Formula, Space group, Method, Result
hexagonal LaCu2, "P6/mmm, no. 191", r2SCAN, PDOS(EF) of lanthanum 5d orbitals per eV per atom of La 0.95; PDOS(EF) of lanthanum 4f orbitals per eV per atom of La 0.11; PDOS(EF) of copper 3d orbitals per eV per atom of Cu 0.063
Ca2Au2InGa3, Cm, r2SCAN, PDOS(EF) of calcium 3d orbitals per eV per atom of Ca 0.27; PDOS(EF) of gold 5d orbitals per eV per atom of Au 0.062; PDOS(EF) of indium 5s orbitals per eV per atom of In 0.042; PDOS(EF) of indium 5p orbitals per eV per atom of In 0.27; PDOS(EF) of gallium 4s orbitals per eV per atom of Ga 0.043; PDOS(EF) of gallium 4p orbitals per eV per atom of Ga 0.28
Ag2Au8In3, C2/m, r2SCAN, PDOS(EF) of silver 4d orbitals per eV per atom of Ag 0.067; PDOS(EF) of gold 5d orbitals per eV per atom of Au 0.088; PDOS(EF) of indium 5s orbitals per eV per atom of In 0.17; PDOS(EF) of indium 5p orbitals per eV per atom of In 0.42
hexagonal Y3Au2In3, "P-62m, no. 189", r2SCAN, PDOS(EF) of yttrium 4d orbitals per eV per atom of Y 0.60; PDOS(EF) of gold 5d orbitals per eV per atom of Au 0.059; PDOS(EF) of indium 5s orbitals per eV per atom of In 0.039; PDOS(EF) of indium 5p orbitals per eV per atom of In 0.34